DFT results

- Zr2O (space group P-3m1, No. 164), (11-20) slab, 8.2 Å thin film: hybrid DFT (HSE06) calculated band gap 0.0 eV